DFT results

formula & symmetry & case & theory & remark & result & experiment \\
\hline
rock-salt SYb & - & - & HSE06, corrected for spin-orbit coupling & - & heat of formation -2.26 eV atom⁻¹ & formation enthalpy = -97.9 kcal/mol (298 K) \\
Ca2LaSi4 & #71 & - & r²SCAN & - & plasma frequency 3.36 eV; square root of the mean-square Fermi velocity 4.94 ×10⁵ m/s; ρλ 22.9 ×10⁻¹⁶ Ω m²; lowest free-carrier plasma energy 2.67 eV; maximum Drude plasma frequency 4.36 eV; resistivity scaling figure of merit ρλ for the best axis 14.9 ×10⁻¹⁶ Ω m² & - \\
NdScSi & I4/mmm & - & r²SCAN & - & worst-axis resistivity scaling figure of merit ρ0 × λ 65.1 ×10⁻¹⁶ Ω m²; current spin polarisation P 59 % & - \\
rock-salt CZr & #225 & - & r²SCAN & - & 1D u_rms(Zr) at 298 K 0.048 Å; 1D u_rms(C) at 298 K 0.060 Å & - \\
W2BeB & Amm2 & - & r²SCAN & - & atomic volume 10.8 A^3/atom & - \\
As3B5In3N5 & #156 & - & SevenNet-l3i5 (machine-learned potential) & doubtful: it includes the strain energy of another functional's geometry & heat of formation 0.41 eV atom⁻¹ & - \\
CoMg2O8Ta2 & #15 & at 300 K & r²SCAN+U & - & κL along a 4.4 W/mK; b-axis lattice thermal conductivity 4.5 W/mK; c-axis lattice thermal conductivity 6.0 W/mK & - \\
AlBiS3 & #14 & - & r²SCAN+rVV10 shifted to the HSE06 gap & - & direct optical absorption onset E_onset at 1 μm⁻¹ 3.10 eV; calculated absorption onset relative to the band gap 0.26 eV; direct optical absorption onset E_onset at 10 μm⁻¹ 3.28 eV; 589 nm absorption coefficient due to k-conserving transitions 0.00 per μm; theoretical maximum power conversion efficiency of a 0.5 μm thick solar cell from direct absorption 3.2 % & - \\